Within DFT (LDA), Cd3S2Te (Imm2) is found to have a conventional cell volume (Z = 2) of 325.4 Å³.

Within rev-vdW-DF2, Ga4SSeTe4 (R3m) is found to have a volume of the unit cell (hexagonal axes) of 749.8 Å³ and a number of formula units Z of 3.

YBi3O4Se2 (Amm2) was studied in PET-MAD-S 1.6 (machine-learned potential), where its cell volume (20 atoms) equals 367.7 Å³.

CdZn3Se4 (Amm2) was studied in MACE-MPA-0 (machine-learned potential), where its conventional cell volume (16 atoms) equals 404.4 Å³.

Within vdW-DF3-opt2, Ta2W2Ru (I4/mmm) is found to have a cell volume V of 161.4 Å³ and a number of atoms in the cell of 10.

Within DFT (LDA), CaCrBr6 (R-3) is found to have a volume of the unit cell (hexagonal axes) of 613.7 Å³, a number of atoms in the cell of 24 and a volume per atom of 25.57 Å³.

Within PET-OMAD-S+D3(BJ) (machine-learned potential), caesium silver antimony chloride double perovskite is found to have a cell volume of 1137 Å³ and a number of atoms in the cell of 40.

Within rev-vdW-DF2, bismuth disulfide (BiS2) (C2/m) is found to have a volume of the unit cell (24 atoms) of 574.0 Å³.

Within PBE0, FeSi-type PtAl is found to have a unit-cell volume of 115.7 Å³, a number of formula units Z of 4 and a volume per atom of 14.46 Å³.

Within DFT-r2SCAN, Ta5Ni (C2/m) is found to have a unit cell volume (Z = 2) of 202.3 Å³ and a volume per atom of 16.86 Å³.

TaNbWMo (P4mm) was studied in PET-OMat-S (machine-learned potential), where its unit cell volume equals 67.98 Å³ and its number of atoms in the cell equals 4.

IrCu47Sn16 (Cm) was studied in DFT-r2SCAN, where its cell volume equals 1804 Å³, its number of atoms in the cell equals 128 and its volume per atom equals 14.09 Å³.

NbTiMo2 (Imm2) was studied in r2SCAN+SOC, where its cell volume V equals 130.4 Å³, its number of formula units Z equals 2 and its volume per atom equals 16.29 Å³.

Within revTPSS, HfAu (P4/nmm) is found to have a volume of the conventional unit cell of 75.28 Å³ and a number of formula units Z of 2.

Within DFT-r2SCAN, Bi6MgO7(PO4)2 (C2) is found to have a conventional cell volume (Z = 4) of 1384 Å³.

NbVW (Imma) was studied in PET-MAD-S 1.6 (machine-learned potential), where its unit cell volume (Z = 4) equals 195.9 Å³.

dimanganese trioxide (Mn2O3) (C2/c) was studied in r2SCAN+U, where its conventional cell volume equals 207.6 Å³ and its number of atoms in the cell equals 20.

BaCuGe (P-6m2) was studied in r2SCAN+SOC, where its unit cell volume equals 77.91 Å³ and its number of formula units Z equals 1.

Within r2SCAN+rVV10, LaBN2 (Cmc2_1) is found to have a unit cell volume of 213.1 Å³ and a number of formula units Z of 4.

Within DFT-r2SCAN, Cu2CdTiS4 (I-4) is found to have a volume of the unit cell (16 atoms) of 321.4 Å³.

Sb3AsTe2 (P-3m1) was studied in r2SCAN+rVV10, where its volume of the unit cell (36 atoms) equals 1083 Å³.

Within DFT-PBE, Pb3Zr2TiO9 (Pm) is found to have a conventional cell volume of 217.7 Å³ and a number of atoms in the cell of 15.

MnCo2 (P-3m1) was studied in DFT-r2SCAN, where its conventional cell volume (Z = 1) equals 35.52 Å³.

zinc metagermanate (ZnGeO3) (Pnma) was studied in DFT-PBEsol, where its unit cell volume (Z = 4) equals 187.0 Å³ and its volume per atom equals 9.351 Å³.